DFT results

We ran r2SCAN+rVV10 on ThAuCsSe3 (space group #63) and found that its field gradient Vzz (Cs) is 4.98 ×10²¹ V/m², its field gradient's asymmetry (Cs) is 0.52, its quadrupole coupling size (Cs) is 0.413 MHz, its highest NQR line (Cs) is 0.086 MHz, its field gradient Vzz (Th) is 12.0 ×10²¹ V/m² and its field gradient's asymmetry (Th) is 0.26.

We ran DFT (r2SCAN) on Pr3Ni13B2 (space group P6/mmm) and found that its mean Bader charge (Pr) is 1.50 e, its mean Bader charge (Ni) is -0.29 e and its mean Bader charge (B) is -0.36 e.

When hole transport in In2TeSe2 (space group #12) is calculated with HSE06 + SOC, the Seebeck coefficient at 900 K (doping 1e+18 per cm³) is 412 μV/K, the Seebeck coefficient at 900 K (doping 1e+19 per cm³) is 417 μV/K, the Seebeck coefficient at 900 K (doping 1e+20 per cm³) is 221 μV/K and the Seebeck coefficient at 900 K (doping 1e+21 per cm³) is 53 μV/K.

We ran DFT (r2SCAN) on Ga2Au2HfSc (space group #187) and found that its electrons per atom (filled shells, Sc 3d) is 1.9, its band centre from the Fermi level (filled shells, Sc 3d) is -1.99 eV, its electrons per atom (filled shells, Hf 5d) is 3.0, its band centre from the Fermi level (filled shells, Hf 5d) is -2.56 eV, its electrons per atom (filled shells, Au 5d) is 9.5 and its band centre from the Fermi level (filled shells, Au 5d) is -5.44 eV.

We ran PET-MAD-S 1.6 (machine-learned potential) on NbFr2Br6 (space group #225) (remark: without LO-TO splitting) and found that its highest zone-center phonon is 219 cm⁻¹.

When La2CuMnS5 (space group Cmc21) is calculated with DFT (r2SCAN), the log moment slope with log volume is 0.54 and the hydrostatic bulk modulus is 71.9 GPa.

We ran hybrid DFT (HSE06) on the (10-10) surface of AlCu3Ti2 (space group #194) (4.3 Å film) and found that its magnetic moment is 0.65 μB per atom.

We ran DFT (r2SCAN) on Sc4CNS2 (space group #10) and found that its elastic constant (C44) is 109 GPa, its elastic constant (C55) is 108 GPa, its elastic constant (C66) is 99.6 GPa, its elastic constant (C15) is -10.9 GPa, its elastic constant (C25) is 10.4 GPa and its elastic constant (C35) is 0.4 GPa.

We ran DFT (r2SCAN) on Cs2Mg2Zn6As3P3 (space group C2) and found that its mean distance from As to its 4 nearest neighbours is 2.557 Å and its mean distance from P to its 4 nearest neighbours is 2.480 Å.

When VGe2 (space group I4/mmm) (+5.4% shear strain between [001] and [110]) is calculated with PET-MAD-S 1.6 (machine-learned potential), the lowest optical phonon at the zone centre (negative if imaginary) is 171.2 cm⁻¹.

When TaGaPtO6 (space group #102) is calculated with DFT (r2SCAN), the mean phonon frequency (Pt) is 205 cm-1, the mean phonon frequency (Ga) is 228 cm-1, the mean phonon frequency (Ta) is 166 cm-1 and the mean phonon frequency (O) is 489 cm-1.

When Mo2FeRbO8 (space group #147) is calculated with r2SCAN+U, the shear modulus is 18.2 GPa, the Young's modulus is 38.8 GPa, the Poisson ratio is 0.06, the density is 3.72 g/cm³, the hydrostatic bulk modulus is 14.5 GPa and the universal anisotropy index is 1.9.